Calculated properties

Crystal  Space group  System  Method  Remark  Result  experiment
HfTe3 (hafnium telluride)  No. 11  at T = 300 K  r2SCAN+rVV10  -  heat-carrier mean free path (median) 30 nm; thermal-conductivity-weighted median phonon group velocity 1.7 km s⁻¹; median lifetime of heat-carrying phonons 17 ps  -
K3 O8 P2 Tb1  No. 11  -  r²SCAN  -  compression modulus 61 GPa  -
intermetallic TaAgCu2  No. 139  constrained to the TaRuCu2 lattice  r²SCAN  -  mean nearest-neighbor separation 2.571 angstrom; average Ag-site bond length (12 nearest neighbors) 2.682 angstrom  -
NaYSe2  R-3m  -  HSE  -  ion-clamped dielectric constant 5.29; refraction index 2.30; optical birefringence 0.256; below-bandgap Fresnel reflectance 0.155; optical polarizability 14.1 Å³ per formula unit  -
K2NaTa3O9 (potassium sodium tantalum oxide)  No. 164  (0001) in-plane biaxial strain of -2.4%, no out-of-plane cell relaxation  r²SCAN  -  strain energy per atom 24.28 meV/atom; avg. in-plane stress (+ = tension) -13.10 GPa  -
Bi2 Cu1 O6 Sb1  No. 14  antimony antisite on the bismuth site (Sb_{Bi}), under the most favorable growth conditions for the defect  r2SCAN with HSE06 band edges  -  formation energy E_f of the defect with charge +1 for a Fermi level at the top of the valence band 0.64 eV; formation energy E_f of the defect with charge 0 for a Fermi level at the top of the valence band 1.39 eV; formation energy E_f of the defect with charge -1 for a Fermi level at the top of the valence band 4.03 eV; formation energy E_f of the defect with charge -2 for a Fermi level at the top of the valence band 5.55 eV  -
CsCl-type TiRu  -  -  r²SCAN  -  rigidity modulus 118 GPa; tensile modulus 303 GPa; Poisson's ratio 0.28; crystal density 8.58 g/cm³; bulk modulus under hydrostatic loading 231 GPa; universal anisotropy factor A_U 0.42  -
1T-ZrS2  No. 164  -  rev-vdW-DF2  -  directionally averaged lattice thermal conductivity κ_L at room temperature 12.09 W/m-K; κ_lat ⊥ c at room temperature 16.24 W/m-K; κ_L,c(300 K) 3.768 W/m-K; average lattice thermal conductivity of the isotopically pure crystal at room temperature 12.28 W/m-K  thermal conductivity 2.22 W/(m K)
NiGe(101) (Pnma)/BaCl2(001) (Pnma) interface  -  -  r2SCAN+rVV10  this method failed a lab check: work of separation  interfacial work of separation 0.66 J m-2  -
MgBeSe2  P-4m2  -  r2SCAN+rVV10  -  rigidity modulus 28 GPa; tensile modulus 74 GPa  -
Cu1 Sb1 Se3  No. 36  -  r2SCAN+rVV10  -  magnitude of e²qQ/h at the Sb site 86.3 MHz; frequency of the uppermost Sb NQR line 24.6 MHz  -
BaVNiP2 (barium vanadium nickel phosphide)  No. 119  -  vdW-DF-cx  -  N(E) within ~0.2 eV of E_F 0.473 states/eV per atom; spin polarization ratio near the Fermi energy 46.92 %; maximum atom-resolved spin moment 0.822 μ_B  -
Ge1 Mg1 O3  No. 61  oxygen monovacancy (V_{O}), 8c site (0.03, 0.69, 0.49)  r2SCAN with HSE06 band edges  further charges may be stable  (2+/0) CTL above the VBM 2.46 eV; (2+/0) CTL below the CBM 2.53 eV  -
Sr2IrNbO6 (strontium iridium niobium oxide)  No. 12  conduction electrons  HSE06 with spin–orbit coupling  -  900 K Seebeck coefficient when doped to 1e+18 carriers per cubic centimeter -723 μV K⁻¹; 900 K Seebeck coefficient when doped to 1e+19 carriers per cubic centimeter -525 μV K⁻¹; 900 K Seebeck coefficient when doped to 1e+20 carriers per cubic centimeter -327 μV K⁻¹; 900 K Seebeck coefficient when doped to 1e+21 carriers per cubic centimeter -139 μV K⁻¹  -
Ba3Ca2O5 (barium calcium oxide)  No. 166  -  r²SCAN  -  crystal density 5.25 g/cm³; decomposition energy ΔE_d (compound minus competing phases) 96 meV/atom; atomisation energy per atom 5.30 eV atom⁻¹  -
intermetallic Ba4PdAg3  No. 25  -  r²SCAN  -  single-crystal elastic constant C11 41.3 GPa; single-crystal elastic constant C12 19.4 GPa; single-crystal elastic constant C13 17.1 GPa; single-crystal elastic constant C22 41.6 GPa; single-crystal elastic constant C23 20.4 GPa; single-crystal elastic constant C33 32.1 GPa  -
Zr5Sn3P (zirconium tin phosphide)  No. 193  -  r²SCAN  -  E_form -0.93 eV atom⁻¹  -
intermetallic CaAg2In  No. 194  -  r²SCAN  -  Ca-site V_zz -0.53 ×10²¹ V/m²; asymmetry parameter η of the Ca EFG tensor 0.00; magnitude of e²qQ/h at the Ca site 0.526 MHz; frequency of the uppermost Ca NQR line 0.113 MHz; Ag-site V_zz 2.54 ×10²¹ V/m²; asymmetry parameter η of the Ag EFG tensor 0.00  -
Zr3O3N2  Cmcm  C on O's site, site 4c at 0 0.75 0.25, in the growth that favours it most  r2SCAN with HSE06 band edges  further charges may be stable  formation energy E_f of the defect with charge -2 for a Fermi level at the top of the valence band 7.54 eV  -
Ni2 O7 S1  No. 31  -  r2SCAN+U and HSE06  -  ion-clamped dielectric constant 3.43; phonon contribution to the static permittivity 4.17; refraction index 1.85; optical birefringence 0.143; below-bandgap Fresnel reflectance 0.089; optical polarizability 11.1 Å³ per formula unit  -
intermetallic Ca3ZrPd4  No. 123  -  r²SCAN  -  ε″ (interband, 0.5 eV) 39; ε″ (interband, 0.75 eV) 66; ε″ (interband, 1 eV) 55; ε″ (interband, 1.25 eV) 32; ε″ (interband, 1.5 eV) 17; ε″ (interband, 2 eV) 9.5  -
TlSiTe3  C2/m  -  r2SCAN+SOC  doubtful: it includes the strain energy of another functional's geometry  E_form -0.10 eV atom⁻¹  -
Cr1 Ge1 O5 Y1  No. 55  at T = 600 K  r2SCAN+U  -  grain-interior phonon thermal conductivity parallel to a at 100 nm grain size 2.7 W/m-K; lattice thermal conductivity along the b axis within a single 100 nm grain 3.9 W/m-K; lattice thermal conductivity along the c axis within a single 100 nm grain 3.4 W/m-K  -
HgCrMoF6 (mercury chromium molybdenum fluoride)  No. 163  -  r2SCAN+U  -  energy above the convex hull 147 meV/atom; crystal density 3.91 g/cm³; formation energy per atom including spin-orbit coupling -2.443 eV atom⁻¹  -